Computed values

Within HSE, amorphous Sb15Te85 (remark: a learned potential made the glass) is found to have a computed electronic band gap ignoring tail states of 1.003 eV.
glassy Si$_{0.17}$As$_{0.11}$Se$_{0.72}$ was studied in HSE (remark: a learned potential made the glass), where its computed electronic band gap ignoring tail states equals 2.558 eV.
Within HSE, amorphous As22Se40.6Te37.4 (remark: a learned potential made the glass) is found to have a computed electronic band gap ignoring tail states of 1.658 eV.
amorphous Si12Sb10As7Te71 was studied in HSE (remark: a learned potential made the glass), where its computed electronic band gap ignoring tail states equals 1.341 eV.
glassy Ge$_{0.32}$Se$_{0.449}$S$_{0.231}$ was studied in HSE (remark: a learned potential made the glass), where its computed electronic band gap ignoring tail states equals 2.511 eV.
glassy Ga$_{0.13}$Ge$_{0.24}$Te$_{0.252}$S$_{0.378}$ was studied in HSE (remark: a learned potential made the glass), where its computed electronic band gap ignoring tail states equals 1.825 eV.